Simulation summary

Formula & Symmetry & Functional & Result \\
\hline
TiAcKO4 & P4/nmm & r2SCAN & m_h (∥ ab) 5.3 m0 \\
RaSn(BO3)2 & R-3 & r2SCAN & m_h (∥ ab) 4.3 m0; effective hole mass along the crystallographic c axis 8.4 m0 \\
Fe14Sr14O39 & P1 & r²SCAN+U & hole effective mass m_h* at 7° from [010] 2.5 m0; hole effective mass at 7° from the normal to the bc plane 6.3 m0; m_h* (5° from c*) 40 m0 \\
RbTlNiBr6 & P312 & r²SCAN+U+rVV10 & m_h (∥ ab) 2.7 m0 \\
TcLiNaF6 & P-31c & r2SCAN & m_h (∥ ab) 32 m0; effective hole mass along the crystallographic c axis 43 m0 \\
TiBa4As4 & P42/nmc & r²SCAN+rVV10 & m_h (∥ ab) 0.81 m0; effective hole mass along the crystallographic c axis 0.82 m0 \\
Pt2TlSe3 & P-3m1 & r2SCAN & m_h (∥ ab) 0.63 m0; effective hole mass along the crystallographic c axis 0.18 m0 \\
HgRbCs2F5 & Immm & r2SCAN & hole eff. mass (a direction) 0.59 m0 \\